First-principles data

Compound & Symmetry & System & Theory & Remark & Result \\
\hline
baddeleyite-type hafnia & - & W$_\text{Hf}$–Ca$_\text{Hf}$ & HSE & shallow levels aren't counted & lower limit of the stable charge-state range -3 e \\
Na$_{3}$SbO & #1 & - & r²SCAN & - & heat of formation -1.05 eV atom⁻¹ \\
Ga$_{2}$Au$_{2}$Se$_{3}$S & #5 & - & r²SCAN & - & B/G 2.03; P-wave velocity V$_{P}$ 2.76 km s⁻¹; shear wave velocity 1.51 km s⁻¹; average sound velocity 1.68 km s⁻¹; Debye temperature θ$_{D}$ 174 K; glass limit of κ$_{lat}$ 0.39 W m-1 K-1 \\
Pd$_{3}$Sr$_{2}$Si & #166 & - & r²SCAN & - & number of electrons in occupied 4d states per Pd atom 9.5; DOS-weighted average of E − E$_{F}$ over occupied Pd 4d states -3.37 eV; number of electrons in occupied 3p states per Si atom 3.4; DOS-weighted average of E − E$_{F}$ over occupied Si 3p states -3.03 eV \\
Al$_{2}$Ge$_{2}$O$_{7}$ & #15 & point defect V$_\text{Ge}$ & HSE & further charges may be stable & (4-/2-) thermodynamic transition level above the valence band edge 4.42 eV; (4-/2-) thermodynamic transition level below the conduction band edge 1.20 eV \\
P$\bar{3}$m1 SnS$_{2}$(0001)/Fm$\bar{3}$m PbS(111) & - & - & r2SCAN+rVV10 with HSE06 band edges & - & valence band lineup (film measured from the substrate) -2.17 eV \\
Li3CuGa4S8 & P-4 & - & r²SCAN & - & total magnetic moment per atom 0.00 Bohr magnetons per atom \\
SrB2Se6 & Cmc21 & - & r²SCAN & signs depend on the cell's orientation & SHG coefficient d$_{31}$ -6.13 pm/V; SHG coefficient d$_{33}$ -4.67 pm/V; SHG coefficient d$_{32}$ -1.89 pm/V \\